{"compound": "CuSiAsS", "space_group": "R3m", "method": "HSE", "volume of the conventional unit cell (hexagonal axes) [Å³]": 230.6, "number of formula units Z": 3}
{"compound": "SnGeSiO₆", "space_group": "P312", "method": "LAK", "volume of the conventional unit cell (9 atoms) [Å³]": 87.72, "volume per atom [Å³]": 9.747}
{"compound": "ZnY₅", "space_group": "P4/mmm", "method": "GGA-PBEsol", "volume of the conventional unit cell [Å³]": 167.7, "number of atoms in the cell": 6}
{"compound": "AlGa₂In₂P₅", "space_group": "I4̄m2", "method": "r²SCAN", "volume of the conventional unit cell (20 atoms) [Å³]": 447.7}
{"compound": "Al₂AgAu₂Sr", "space_group": "C2/m", "method": "r²SCAN", "volume of the conventional unit cell (Z = 2) [Å³]": 254.1}
{"compound": "cuprous aluminate", "space_group": "R3m", "method": "vdW-DF2", "remark": "doubtful: it relaxed to a cell whose proportions differ from the given one's by over 8%", "volume of the conventional unit cell (hexagonal axes, Z = 3) [Å³]": 147.6}
{"compound": "Mg2GeO4", "space_group": "Fd-3m", "method": "HSE", "volume of the conventional unit cell [Å³]": 561.0, "number of atoms in the cell": 56}
{"compound": "In₅O₆HCl₄", "space_group": "P2₁/m", "method": "r2SCAN+rVV10", "volume of the conventional unit cell (32 atoms) [Å³]": 557.1}
{"compound": "platinum manganese", "space_group": "P4/mmm", "method": "MACE-MPA-0 (a learned potential that was trained on PBE), at its own relaxed structure and not DFT's", "volume of the conventional unit cell (Z = 1) [Å³]": 30.02, "volume per atom [Å³]": 15.01}
{"compound": "W₃V₄", "space_group": "R3̄m", "method": "SG4", "volume of the conventional unit cell (hexagonal axes, Z = 3) [Å³]": 296.6}
{"compound": "NiMo", "space_group": "Pmma", "method": "SevenNet-0 (machine-learned potential)", "volume of the conventional unit cell [Å³]": 53.27, "number of atoms in the cell": 4, "volume per atom [Å³]": 13.32}
{"compound": "Pt₂Ag₆Mn", "space_group": "Immm", "method": "GGA-PBEsol", "volume of the conventional unit cell [Å³]": 286.3, "number of formula units Z": 2}
{"compound": "Cu5FeSc6O13", "space_group": "P3m1", "method": "r2SCAN+U", "volume of the conventional unit cell (25 atoms) [Å³]": 316.2}
{"compound": "AgCu₃", "space_group": "C2/m", "method": "PET-OMAD-S (machine-learned potential)", "volume of the conventional unit cell (8 atoms) [Å³]": 101.5, "volume per atom [Å³]": 12.69}
{"compound": "Ba3PN", "space_group": "P21/c", "method": "r2SCAN+rVV10", "volume of the conventional unit cell [Å³]": 591.6, "number of atoms in the cell": 20}
{"compound": "Cu₂ThP₂", "space_group": "P3̄m1", "method": "r²SCAN", "volume of the conventional unit cell (5 atoms) [Å³]": 90.30}
{"compound": "Ca3La2Os", "space_group": "P4/mmm", "method": "r²SCAN", "volume of the conventional unit cell (Z = 1) [Å³]": 214.2}
{"compound": "Nb₂TaCa₄LiO₁₂", "space_group": "I4/mmm", "method": "r²SCAN", "volume of the conventional unit cell (40 atoms) [Å³]": 499.4, "volume per atom [Å³]": 12.49}
{"compound": "Ga₃InP₃As", "space_group": "P1", "method": "GGA-PBEsol", "volume of the conventional unit cell [Å³]": 175.8, "number of formula units Z": 1, "volume per atom [Å³]": 21.97}
{"compound": "VB₃", "space_group": "C2/m", "method": "PET-OMat-S (machine-learned potential)", "volume of the conventional unit cell [Å³]": 124.8, "number of atoms in the cell": 16}
{"compound": "pyrite-type palladium diselenide", "method": "r2SCAN+rVV10", "volume of the conventional unit cell [Å³]": 238.9, "number of atoms in the cell": 12}
{"compound": "SnGe₃S₂Te₂", "space_group": "Pm", "method": "rev-vdW-DF2", "volume of the conventional unit cell [Å³]": 207.4, "number of formula units Z": 1}
{"compound": "BaMg2In2N4", "space_group": "P-3m1", "method": "r²SCAN", "volume of the conventional unit cell (Z = 1) [Å³]": 138.7}
{"compound": "ZnTa₂C", "space_group": "P3̄m1", "method": "GGA-PBEsol", "volume of the conventional unit cell (8 atoms) [Å³]": 111.9}